First-principles data

With HSE06, we obtain for monoclinic Ta2VN3 [Cm, monoclinic] (in the unit cell of Ta2NbN3) a density of states within about 0.2 eV of the Fermi level of 0.041 states/eV per atom. Calculations on an ultrathin sheet of rhombohedral LaAuSTe [R-3m, rhombohedral] (2-layer slab) with rVV10 yield a cleavage energy of 0.41 J/m2.